According to PET-OMAD-S (machine-learned potential), ordered Mg0.75Hg0.25S (P-43m, No. 215) has a volume of the unit cell of 185.2 Å³, a number of atoms in the cell of 8 and a volume per atom of 23.14 Å³.
At the LDA level, Br2 Pt1 (Pa-3, No. 205) shows a conventional cell volume of 255.6 Å³ and a number of atoms in the cell of 12.
At the r2SCAN level, Fr2LiTlF6 (Fm-3m) shows a cell volume (40 atoms) of 708.0 Å³.
At the optB88-vdW level, C1 Cl4 (Cmc21, No. 36) shows a cell volume of 441.2 Å³ and a number of atoms in the cell of 20.
At the r2SCAN+rVV10 level, C16H11CdIN2O (P-1, No. 2) shows a unit cell volume of 734.1 Å³ and a number of formula units Z of 2.
According to r2SCAN, Mn3 Pd1 Pt12 (P4/mmm, No. 123) has a cell volume (16 atoms) of 240.2 Å³.
At the PBEsol level, B33 ZrNi (Cmcm) shows a cell volume of 129.3 Å³ and a number of formula units Z of 4.
At the rev-vdW-DF2 level, Mo3WO12 (Cm) shows a volume of the conventional unit cell of 407.8 Å³ and a number of atoms in the cell of 32.
At the r2SCAN level, B2 C1 Ce1 (R-3m, No. 166) shows a unit-cell volume (hexagonal axes) of 428.8 Å³ and a number of atoms in the cell of 36.
According to r2SCAN, Hg1 Ru4 Sc5 (P4/mmm, No. 123) has a conventional cell volume (10 atoms) of 173.1 Å³.
At the optB86b-vdW level, I1 S4 Sb2 Sc1 (P4/mmm, No. 123) shows a unit cell volume (Z = 1) of 251.8 Å³.
According to HSE06, Mg1 Sn3 Sr1 (I-4m2, No. 119) has a volume of the conventional unit cell (10 atoms) of 299.1 Å³.